DFT results

1. Zn6S2SeTe3 in P3m1: Stillinger-Weber (force field) volume of the unit cell 296.5 Å³, number of atoms in the cell 12
2. Cs2ReCl6 in Fm-3m: DFT (r2SCAN) volume of the unit cell (Z = 4) 1112 Å³, volume per atom 30.89 Å³
3. skutterudite Ru4LaSb12: RPBE volume of the unit cell 845.2 Å³, number of atoms in the cell 34
4. Na2TiF6 in P-31m: MS1 volume of the unit cell (9 atoms) 116.8 Å³
5. Ti3SiO8 in Cmmm, no. 65: DFT (PBE) volume of the unit cell (24 atoms) 239.9 Å³
6. Pt6Hf4CdMg3 in Pm, no. 6: DFT (PBEsol) (remark: doubtful: it relaxed to a cell whose proportions differ from the given one's by over 8%) volume of the unit cell 257.7 Å³, number of formula units Z 1
7. Cd2CoC10N4O8H14Cl4 in P-1: r2SCAN+rVV10 volume of the unit cell (Z = 1) 507.2 Å³
8. Ta2LuYO8 in P2, no. 3: DFT (PBE) volume of the unit cell 149.6 Å³, number of atoms in the cell 12
9. Sc7SrSe4S4 in Pmmm, no. 47: DFT (r2SCAN) volume of the unit cell (Z = 1) 320.2 Å³
10. LiSbS2 in R-3m, no. 166: DFT (PBEsol) volume of the unit cell (hexagonal axes, 12 atoms) 237.4 Å³
11. La6GeBi2 in Amm2, no. 38: r2SCAN+D3(BJ) volume of the unit cell 582.0 Å³, number of atoms in the cell 18, volume per atom 32.33 Å³
12. InAsO4 in I-4, no. 82: hybrid DFT (HSE06) volume of the unit cell 238.0 Å³, number of atoms in the cell 12, volume per atom 19.83 Å³
13. Co3FeSc3Lu in R-3m, no. 166: DFT (r2SCAN) volume of the unit cell (hexagonal axes) 393.8 Å³, number of formula units Z 3
14. Cu2CdBaO4 in Cmmm, no. 65: MACE-MPA-0 (machine-learned potential) volume of the unit cell (Z = 2) 269.5 Å³, volume per atom 16.84 Å³
15. NiPt3Ti4Ge4 in R3m, no. 160: DFT (r2SCAN) volume of the unit cell (hexagonal axes, 36 atoms) 607.9 Å³
16. IrCu47Sn16 in Cm: DFT (r2SCAN) volume of the unit cell 1804 Å³, number of formula units Z 2, volume per atom 14.09 Å³